Calculated properties

- PbCdSe<sub>2</sub> [P-4m2]: rVV10+SOC conduction-band effective mass 0.88 m_e
- Ni<sub>21</sub>InB<sub>20</sub> [Pm-3m]: DFT-r2SCAN average Bader volume of Ni 10.0 Å3, average Bader volume of In 18.5 Å3, average Bader volume of B 6.6 Å3